According to r²SCAN, Hf2LaRbO6 [R32, No. 155] has a net magnetic moment of 0.00 μB per formula unit.
According to GGA-PBE, GeSi3C4 [Pmn21, No. 31] has a net magnetic moment of 0.00 μB per formula unit.
According to r²SCAN, Mn3Mo2V [P4/mmm, No. 123] (remark: doubtful; another spin order may be lower) has a net magnetic moment of 3.16 μB per formula unit.
At the r²SCAN level, Co7Mo [P-6m2, No. 187] (remark: doubtful; another spin order may be lower) shows a net magnetic moment of 9.71 μB per formula unit.
At the GGA-PBE level, awaruite (Ni3Fe) shows a net magnetic moment of 4.73 μB per formula unit.
According to r2SCAN+rVV10, MgSr2O2Br2 [I4/mmm, No. 139] has a net magnetic moment of 0.00 μB per formula unit.
At the r2SCANh level, CaCu2O3 [C2/c] shows a net magnetic moment of 0.00 μB per formula unit.
At the r²SCAN level, Ni3Ir2Co4 [C2/m, No. 12] (remark: another spin order may be lower) shows a net magnetic moment of 11.58 μB per formula unit.
According to r²SCAN, AgLiI2 [P4/mmm, No. 123] has a net magnetic moment of 0.00 μB per formula unit.
According to r²SCAN, Pd2PTe3 [P-3m1, No. 164] has a net magnetic moment of 0.00 μB per formula unit.
According to GGA-PBE, Co2Rh3La8C12 [C2/m, No. 12] has a net magnetic moment of 0.00 μB per formula unit.
According to r2SCAN+rVV10, PF3 [Cm] has a net magnetic moment of 0.00 μB per formula unit.